Calculated properties

| Formula | Symmetry | System | Theory | Remark | Magnetization M [μB per atom] |
|---|---|---|---|---|---|
| Be2TiN2 | #164 | - | r2SCAN+rVV10 | - | 0.00 |
| LuNi2Pb | #225 | - | r²SCAN | - | 0.00 |
| KGa2 | #74 | - | r²SCAN | - | 0.00 |
| Tl2LuSbS4 | #166 | - | r²SCAN | - | 0.00 |
| CuScS2 | #62 | - | r²SCAN | - | 0.00 |
| CaHI | #129 | - | r²SCAN | - | 0.00 |
| Cs2VAsO5 | #28 | - | r²SCAN | - | 0.00 |
| Pb3In2Se6 | #12 | - | r²SCAN | - | 0.00 |
| Mn6Pd6Ge5 | #189 | - | r²SCAN | - | 1.36 |
| GeAs2Te4 | #166 | - | r2SCAN+rVV10 | - | 0.00 |
| CaTb3MgSi3 | #162 | - | r²SCAN | 4f moments left out | 0.10 |
| ThAgAsO | #129 | - | HSE | - | 0.00 |
| NaBSe2 | Pmna | - | r²SCAN | - | 0.00 |
| SrCdHf2S6 | #162 | - | r2SCAN+rVV10 | - | 0.00 |
| NbI2Cl3 | #4 | - | r2SCAN+rVV10 | - | 0.00 |
| SrCrF4 | #140 | - | r2SCAN+U | the magnetic order is undecided | 0.67 |
| Nb2TcRhAs2 | #26 | - | r²SCAN | - | 0.00 |
| RbAuN4 | #139 | - | r²SCAN | - | 0.00 |
| Hf2ReB6 | #191 | - | r²SCAN | - | 0.00 |
| YGe2Br4F3 | #187 | - | r2SCAN+rVV10 | - | 0.00 |
| CrPI | - | 2D sheet, two monolayers stacked with a 180° twist, phosphorus over hollow sites | DFT-LDA | - | 0.66 |
| AuAsTe | #198 | - | r2SCAN+rVV10 | - | 0.00 |
| NaBiV2O6 | #107 | - | r²SCAN | - | 0.00 |
| Li6SnGe2O9 | #36 | - | r²SCAN | - | 0.00 |